Q: What does DFT-r2SCAN give for rocksalt zirconium carbide (uniaxial [111] strain of +1%)?
A: The electronic DOS in a window of about ±0.2 eV centered on the Fermi energy is 0.133 states/eV per atom, the strain energy is 1.644 meV atom⁻¹ and the uniaxial stress (+ tensile, − compressive) is 4.041 GPa.

Task: estimate the DFT-PBEsol result for tetragonal Fe-Ir-Cu compound FeIr6Cu [P4/mmm].
Answer: electronic DOS in a window of about ±0.2 eV centered on the Fermi energy 1.323 states/eV per atom, spin polarization P close to the Fermi level 19.06 % and maximum atom-resolved spin moment 2.410 μ_B

Task: estimate the DFT-PBEsol result for Ag3Co5 [Pmm2].
Answer: electronic DOS in a window of about ±0.2 eV centered on the Fermi energy 0.985 states/eV per atom, spin polarization P close to the Fermi level -66.36 % and maximum atom-resolved spin moment 1.728 μ_B

Task: estimate the DFT-PBEsol result for hexagonal Hf2GeN [P6_3/mmc].
Answer: electronic DOS in a window of about ±0.2 eV centered on the Fermi energy 0.350 states/eV per atom, Voigt–Reuss–Hill shear modulus 95.28 GPa, polycrystalline Young's modulus (Hill) 243.4 GPa, elastic stiffness c11 274.1 GPa, elastic stiffness c12 108.0 GPa and elastic stiffness c13 147.4 GPa

Q: What does HISS+SOC give for a slab model of the (010) surface of Zr-Pt-Zn-Al compound Zr3Pt3ZnAl2 (t_film ≈ 12 Å, surface ∥ parent {10-10}_hex, Cu replacing the outermost Pt)?
A: The electronic DOS in a window of about ±0.2 eV centered on the Fermi energy is 0.417 states/eV per atom.

Task: estimate the r²SCAN+rVV10 result for a 2D slab of monoclinic niobium cobalt telluride (NbCo2Te3) [P2_1/m] (2-layer slab).
Answer: electronic DOS in a window of about ±0.2 eV centered on the Fermi energy 0.351 states/eV per atom and maximum atom-resolved spin moment 1.663 μ_B

Q: What does WC give for tetragonal Cu-In-Sn compound CuInSn [P4mm] (at a pressure of 2 GPa)?
A: The electronic DOS in a window of about ±0.2 eV centered on the Fermi energy is 0.405 states/eV per atom.

Task: estimate the DFT (LDA) result for cubic potassium thallium ruthenium fluoride (KTlRuF6) [F-43m] (remark: doubtful: the average over energy may be far from the value at the Fermi level itself, and can even change the other way).
Answer: electronic DOS in a window of about ±0.2 eV centered on the Fermi energy 0.856 states/eV per atom

Task: estimate the DFT-PBEsol result for hexagonal Ni-Co-Pd compound Ni2Co3Pd [P-6m2].
Answer: electronic DOS in a window of about ±0.2 eV centered on the Fermi energy 1.037 states/eV per atom, spin polarization P close to the Fermi level -68.71 % and maximum atom-resolved spin moment 1.809 μ_B

Q: What does DFT-PBEsol give for tetragonal Y-Zn-Ga compound Y3Zn2Ga [P4/mmm]?
A: The electronic DOS in a window of about ±0.2 eV centered on the Fermi energy is 0.890 states/eV per atom, the Voigt–Reuss–Hill shear modulus is 37.60 GPa, the polycrystalline Young's modulus (Hill) is 95.53 GPa, the elastic stiffness c11 is 98.67 GPa, the elastic stiffness c12 is 51.11 GPa and the elastic stiffness c13 is 56.32 GPa.

Q: What does DFT-HSE06 give for tetragonal cobalt palladium arsenide (CoPdAs) [P4/nmm] (fixed CoCuAs cell)?
A: The electronic DOS in a window of about ±0.2 eV centered on the Fermi energy is 0.196 states/eV per atom.

Q: What does DFT-HSE06 give for NbInS2 [P-6m2]?
A: The electronic DOS in a window of about ±0.2 eV centered on the Fermi energy is 0.280 states/eV per atom and the ⟨v_F⟩ is 4.980 10⁵ m/s.

Task: estimate the DFT-PBEsol result for hexagonal molybdenum vanadium carbide (MoVC2) [P6_3/mmc].
Answer: electronic DOS in a window of about ±0.2 eV centered on the Fermi energy 0.720 states/eV per atom, Voigt–Reuss–Hill shear modulus 211.1 GPa, polycrystalline Young's modulus (Hill) 524.2 GPa, elastic stiffness c11 560.0 GPa, elastic stiffness c12 193.8 GPa and elastic stiffness c13 205.0 GPa

Q: What does r²SCAN+SOC give for Nb2WVC4 [P3m1]?
A: The electronic DOS in a window of about ±0.2 eV centered on the Fermi energy is 0.704 states/eV per atom.

Task: estimate the TM result for trigonal rubidium copper manganese chloride (Rb2CuMnCl6) [P-3m1].
Answer: electronic DOS in a window of about ±0.2 eV centered on the Fermi energy 0.780 states/eV per atom, spin polarization P close to the Fermi level -11.04 % and maximum atom-resolved spin moment 4.188 μ_B

Task: estimate the DFT-PBEsol result for BaSb [C2/m].
Answer: electronic DOS in a window of about ±0.2 eV centered on the Fermi energy 0.261 states/eV per atom, ⟨v_F⟩ 2.775 10⁵ m/s, Voigt–Reuss–Hill shear modulus 15.54 GPa, polycrystalline Young's modulus (Hill) 40.02 GPa, Hill-averaged Poisson ratio 0.288 and longitudinal sound velocity v_l (polycrystalline) 3.041 km s⁻¹

Q: What does DFT-r2SCAN give for monoclinic Zr4P2Se3S [Pm] (remark: doubtful)?
A: The electronic DOS in a window of about ±0.2 eV centered on the Fermi energy is 0.343 states/eV per atom.

Task: estimate the DFT-HSE06 result for tetragonal Co-Pt-Ir-Al compound Co2Pt2IrAl [P4mm].
Answer: electronic DOS in a window of about ±0.2 eV centered on the Fermi energy 0.281 states/eV per atom, spin polarization P close to the Fermi level -1.50 %, Voigt–Reuss–Hill shear modulus 85.76 GPa, polycrystalline Young's modulus (Hill) 224.0 GPa, elastic stiffness c11 308.4 GPa and elastic stiffness c12 105.2 GPa

Task: estimate the vdW-DF-C09 result for cubic Ca-Al-La-Ga compound CaAlLaGa [F-43m] (fixed CaMgLaGa cell).
Answer: electronic DOS in a window of about ±0.2 eV centered on the Fermi energy 0.780 states/eV per atom and ⟨v_F⟩ 4.529 10⁵ m/s

Task: estimate the BEEF-vdW result for Ta2W3Mo2 [R-3m].
Answer: electronic DOS in a window of about ±0.2 eV centered on the Fermi energy 0.414 states/eV per atom

Task: estimate the DFT (LDA) result for FeSi-type PtAl (uniaxial [111] strain of +3.6%).
Answer: electronic DOS in a window of about ±0.2 eV centered on the Fermi energy 0.216 states/eV per atom

Q: What does MS0 give for cubic magnesium aluminum nitride (Mg6Al2N) [Fm-3m] (fixed Mg6In2N cell)?
A: The electronic DOS in a window of about ±0.2 eV centered on the Fermi energy is 0.449 states/eV per atom.

Q: What does DFT-PBEsol give for hexagonal V-Ni-Ga compound VNiGa [P6_3/mmc]?
A: The electronic DOS in a window of about ±0.2 eV centered on the Fermi energy is 1.018 states/eV per atom, the Voigt–Reuss–Hill shear modulus is 75.92 GPa, the polycrystalline Young's modulus (Hill) is 200.8 GPa, the elastic stiffness c11 is 335.4 GPa, the elastic stiffness c12 is 143.5 GPa and the elastic stiffness c13 is 118.5 GPa.

Task: estimate the DFT (LDA) result for orthorhombic Y-Zn-In compound YZnIn [Imm2].
Answer: electronic DOS in a window of about ±0.2 eV centered on the Fermi energy 0.530 states/eV per atom

Q: What does DFT-HSE06 give for the (10-10) surface of hexagonal Hf-Pd-In compound HfPdIn [P-62m] (19.7-Å-thick slab)?
A: The electronic DOS in a window of about ±0.2 eV centered on the Fermi energy is 0.372 states/eV per atom.

Task: estimate the DFT-HSE06 result for trigonal Ga3AlN3P [P3m1].
Answer: electronic DOS in a window of about ±0.2 eV centered on the Fermi energy 0.038 states/eV per atom, Voigt–Reuss–Hill shear modulus 80.34 GPa, polycrystalline Young's modulus (Hill) 204.7 GPa, elastic stiffness c11 255.4 GPa, elastic stiffness c12 99.48 GPa and elastic stiffness c13 81.38 GPa

Task: estimate the DFT-PBEsol result for V4Mo [R-3m] (at 16 GPa).
Answer: electronic DOS in a window of about ±0.2 eV centered on the Fermi energy 1.224 states/eV per atom

Q: What does r²SCAN+rVV10 give for tetragonal CoSn2 (cobalt distannide) [I4/mcm]?
A: The electronic DOS in a window of about ±0.2 eV centered on the Fermi energy is 0.441 states/eV per atom.

Task: estimate the DFT-HSE06 result for Sc2Zr2CoNiZn2 [I4mm] (remark: doubtful: the average over energy may be far from the value at the Fermi level itself, and can even change the other way).
Answer: electronic DOS in a window of about ±0.2 eV centered on the Fermi energy 0.532 states/eV per atom

Task: estimate the DFT-PBEsol result for VNi7 [Fm-3m] (+2% biaxial strain in the (001) plane).
Answer: electronic DOS in a window of about ±0.2 eV centered on the Fermi energy 1.264 states/eV per atom, spin polarization P close to the Fermi level -40.87 %, maximum atom-resolved spin moment 0.629 μ_B, strain energy 5.797 meV atom⁻¹ and average in-plane stress (σ_xx + σ_yy)/2 (tensile > 0) 4.501 GPa

Q: What does rMGGAC give for tetragonal Fe2CrCSn [P4/mmm] (remark: doubtful)?
A: The electronic DOS in a window of about ±0.2 eV centered on the Fermi energy is 0.625 states/eV per atom, the spin polarization P close to the Fermi level is -28.83 % and the maximum atom-resolved spin moment is 2.649 μ_B.

Task: estimate the r²SCAN+rVV10 result for MoNiSi2 [P4/nmm].
Answer: electronic DOS in a window of about ±0.2 eV centered on the Fermi energy 0.222 states/eV per atom